{"compound": "Mg2ZrAl", "space_group": "P4/mmm", "method": "r²SCAN", "elastic constant C11 [GPa]": 119, "elastic constant C12 [GPa]": 67.6, "elastic constant C13 [GPa]": 39.7, "elastic constant C33 [GPa]": 134, "elastic constant C44 [GPa]": 66.5, "elastic constant C66 [GPa]": 78.5}
{"compound": "tetragonal Rb3MgBr5", "space_group": "I4/mcm, no. 140", "method": "r²SCAN+rVV10", "mean Bader atomic volume of rubidium [Å3]": 28.5, "mean Bader atomic volume of magnesium [Å3]": 6.2, "mean Bader atomic volume of bromine [Å3]": 43.7}